3R-NbS2 (R3m), at 4 GPa; MS2; density of states within about 0.2 eV of the Fermi energy 0.876 states/eV per atom; mean magnitude of the group velocity on the Fermi surface 2.495 10⁵ m/s
PdPtB (#10), +2.25% biaxial strain in the (001) plane, other dimensions held; DFT-PBEsol; density of states within about 0.2 eV of the Fermi energy 0.296 states/eV per atom; total energy per atom referenced to zero strain 17.56 meV per atom; ⟨σ∥⟩ (tension positive) 9.230 GPa
Ga₃AsSb₂ (#156), on the lattice of Al3AsSb2; hybrid DFT (HSE06); density of states within about 0.2 eV of the Fermi energy 0.013 states/eV per atom
HfTi₂AlC₄ (#47); DFT-PBEsol; density of states within about 0.2 eV of the Fermi energy 0.364 states/eV per atom; modulus of rigidity (Hill average) 132.4 GPa; Young's modulus E in the Hill approximation 335.0 GPa; polycrystalline Poisson's ratio ν (Hill average) 0.265; longitudinal sound velocity vl (polycrystalline) 7.743 km s⁻¹; polycrystalline transverse sound velocity 4.379 km s⁻¹